First-principles data

SrCaZn3 (Cmcm) | r²SCAN+rVV10, harmonic, at constant volume | harmonic heat capacity at 298 K by r2SCAN: 121.5 J/(mol K)
Zr3Fe4Si4 (Immm) | r2SCAN | hull distance: 19 meV/atom | cohesive energy: 5.57 eV per atom | DOS(EF): 0.48 per eV per atom | γ_band: 12.5 mJ/(mol K²) | ρ_calc: 6.24 g cm⁻³
Mg2Rh3Sn (Cmmm) | r2SCAN | hull distance: 40 meV/atom | cohesive energy: 4.46 eV per atom | DOS(EF): 0.26 per eV per atom | γ_band: 3.60 mJ/(mol K²) | ρ_calc: 8.60 g cm⁻³ | DFT+SOC formation energy: -0.620 eV per atom
V5Sb4 (I4/m) | r2SCAN | mass-specific heat capacity at room temperature: 0.291 J/(g K) | electronic contribution to the heat capacity: 2.7 J/(mol K)
CuGaW2O6 (R3), +1.6% isotropic strain within the (0001) plane | PBEsol+DMFT | coefficient of the T-linear term in the electronic heat capacity: 14.22 mJ/(mol K²)
Ba2Sc2Sb2S (I4/mmm) | r²SCAN+rVV10 | hull distance: 49 meV/atom | cohesive energy: 4.53 eV per atom | DOS(EF): 0.94 per eV per atom | γ_band: 15.54 mJ/(mol K²) | ρ_calc: 5.03 g cm⁻³ | DFT+SOC formation energy: -1.451 eV per atom
NbW6Al (P4/mmm) | PBEsol+DMFT | coefficient of the T-linear term in the electronic heat capacity: 14.984 mJ/(mol K²)
amorphous Ti85Zr15 oxide | r²SCAN+rVV10 (remark: a learned potential made the glass) | S_vib(300 K): 2.04 k_B per atom | zero-point energy per atom: 74.1 meV/atom
Co2AlSiGe (Cm) | PBEsol+DMFT | coefficient of the T-linear term in the electronic heat capacity: 4.320 mJ/(mol K²)
Pd5InSe (P4/mmm) | r2SCAN | hull distance: 1 meV/atom | cohesive energy: 4.04 eV per atom | DOS(EF): 0.46 per eV per atom | γ_band: 7.56 mJ/(mol K²) | ρ_calc: 10.41 g cm⁻³
TiMoGa (I4/mmm) | r2SCAN | hull distance: 79 meV/atom | cohesive energy: 4.70 eV per atom | DOS(EF): 0.52 per eV per atom | γ_band: 3.66 mJ/(mol K²) | ρ_calc: 7.35 g cm⁻³
L12 Fe3Ga, under uniaxial strain of -2.25% in the [111] direction, other dimensions fixed | PBEsol+DMFT | coefficient of the T-linear term in the electronic heat capacity: 99.16 mJ/(mol K²)